Calculated properties

r²SCAN+rVV10 predicts that C14H11NO2S [P-1] has a magnitude of the S quadrupole coupling constant of 6.35 MHz and a highest nuclear quadrupole resonance frequency of sulfur of 3.20 MHz. DFT (r2SCAN) gives LaAu2GaSi [P4/nmm] a magnitude of the Ga quadrupole coupling constant of 18.3 MHz, a highest nuclear quadrupole resonance frequency of gallium of 9.13 MHz and an asymmetry parameter of the electric field gradient at Si of 0.00. DFT (r2SCAN) predicts that Ni2RuInC [P4/mmm] has a magnitude of the Ru quadrupole coupling constant of 79.3 MHz, a highest nuclear quadrupole resonance frequency of ruthenium of 23.8 MHz, a principal component of the electric field gradient at the indium site of 8.72 ×10²¹ V/m², an asymmetry parameter of the electric field gradient at In of 0.00, a magnitude of the In quadrupole coupling constant of 163 MHz and a highest nuclear quadrupole resonance frequency of indium of 27.1 MHz. DFT (r2SCAN) gives Sc2Pd3Zn2 [C2/m] a magnitude of the Zn quadrupole coupling constant of 14.4 MHz and a highest nuclear quadrupole resonance frequency of zinc of 3.93 MHz. r²SCAN+rVV10 predicts that Cs2CaYbP2 [P-4m2] has a magnitude of the Ca quadrupole coupling constant of 2.70 MHz, a highest nuclear quadrupole resonance frequency of calcium of 0.578 MHz, a principal component of the electric field gradient at the phosphorus site of 1.32 ×10²¹ V/m² and an asymmetry parameter of the electric field gradient at P of 0.13. r²SCAN+rVV10 gives BaAuN [C2/m] a magnitude of the N quadrupole coupling constant of 0.875 MHz and a highest nuclear quadrupole resonance frequency of nitrogen of 0.714 MHz. DFT (r2SCAN) predicts that Pr(SO4)(OH) [P21/c] has a magnitude of the S quadrupole coupling constant of 2.73 MHz and a highest nuclear quadrupole resonance frequency of sulfur of 1.43 MHz. DFT (r2SCAN) gives Mg2ZrAg [P4/mmm] a magnitude of the Zr quadrupole coupling constant of 4.42 MHz and a highest nuclear quadrupole resonance frequency of zirconium of 1.18 MHz. r²SCAN+rVV10 predicts that Cs6H2Br3Cl [C2/m] has a magnitude of the Cl quadrupole coupling constant of 1.05 MHz and a highest nuclear quadrupole resonance frequency of chlorine of 0.528 MHz. DFT (r2SCAN) gives Na2Ti2Sb2O [I4/mmm] a magnitude of the Ti quadrupole coupling constant of 29.1 MHz, a highest nuclear quadrupole resonance frequency of titanium of 6.17 MHz, a principal component of the electric field gradient at the antimony site of -5.06 ×10²¹ V/m², an asymmetry parameter of the electric field gradient at Sb of 0.01, a magnitude of the Sb quadrupole coupling constant of 66.5 MHz and a highest nuclear quadrupole resonance frequency of antimony of 19.9 MHz. DFT (r2SCAN) gives Zr2TaGe2 [P4/mbm] a magnitude of the Ta quadrupole coupling constant of 43.3 MHz, a highest nuclear quadrupole resonance frequency of tantalum of 9.29 MHz, a principal component of the electric field gradient at the germanium site of 7.25 ×10²¹ V/m², an asymmetry parameter of the electric field gradient at Ge of 0.16, a magnitude of the Ge quadrupole coupling constant of 34.4 MHz and a highest nuclear quadrupole resonance frequency of germanium of 5.72 MHz. DFT (r2SCAN) predicts that ordered ScHf0.5Zr0.5 [R3m] has a magnitude of the Zr quadrupole coupling constant of 12.7 MHz and a highest nuclear quadrupole resonance frequency of zirconium of 3.82 MHz. DFT (r2SCAN) predicts that Sr2Au3Ga4Ge [P-4m2] has a magnitude of the Ge quadrupole coupling constant of 55.9 MHz and a highest nuclear quadrupole resonance frequency of germanium of 9.31 MHz. DFT (r2SCAN) predicts that NbVPd [P-1] has a magnitude of the V quadrupole coupling constant of 2.47 MHz, a highest nuclear quadrupole resonance frequency of vanadium of 0.520 MHz, a principal component of the electric field gradient at the palladium site of -3.09 ×10²¹ V/m², an asymmetry parameter of the electric field gradient at Pd of 0.87, a magnitude of the Pd quadrupole coupling constant of 49.3 MHz and a highest nuclear quadrupole resonance frequency of palladium of 13.3 MHz. DFT (r2SCAN) gives NiScPa2S5 [Cmc21] a magnitude of the Sc quadrupole coupling constant of 4.43 MHz and a highest nuclear quadrupole resonance frequency of scandium of 0.900 MHz. r²SCAN+U predicts that Ru-1212 (Sr2GdCu2RuO8) [P4/mmm] has a magnitude of the Gd quadrupole coupling constant of 191 MHz, a highest nuclear quadrupole resonance frequency of gadolinium of 95.6 MHz, a principal component of the electric field gradient at the copper site of -10.7 ×10²¹ V/m², an asymmetry parameter of the electric field gradient at Cu of 0.00, a magnitude of the Cu quadrupole coupling constant of 57.0 MHz and a highest nuclear quadrupole resonance frequency of copper of 28.5 MHz. DFT (r2SCAN) gives Ca2N2At [C2/c] a magnitude of the N quadrupole coupling constant of 3.42 MHz, a highest nuclear quadrupole resonance frequency of nitrogen of 2.64 MHz, a principal component of the electric field gradient at the astatine site of 39.4 ×10²¹ V/m² and an asymmetry parameter of the electric field gradient at At of 0.48. DFT (r2SCAN) predicts that V2MnPd8 [C2/m] has a magnitude of the Mn quadrupole coupling constant of 10.2 MHz and a highest nuclear quadrupole resonance frequency of manganese of 2.95 MHz. DFT (r2SCAN) predicts that Ba2Pt6ZnGe [C2/m] has a magnitude of the Zn quadrupole coupling constant of 30.0 MHz, a highest nuclear quadrupole resonance frequency of zinc of 8.88 MHz, a principal component of the electric field gradient at the germanium site of -10.4 ×10²¹ V/m², an asymmetry parameter of the electric field gradient at Ge of 0.60, a magnitude of the Ge quadrupole coupling constant of 49.1 MHz and a highest nuclear quadrupole resonance frequency of germanium of 7.94 MHz. r²SCAN+rVV10 predicts that Cs2MgU2Te6 [C2/m] has a magnitude of the Mg quadrupole coupling constant of 1.07 MHz and a highest nuclear quadrupole resonance frequency of magnesium of 0.298 MHz. DFT (r2SCAN) gives NiRh6Zn [C2/m] a magnitude of the Zn quadrupole coupling constant of 0.534 MHz and a highest nuclear quadrupole resonance frequency of zinc of 0.143 MHz.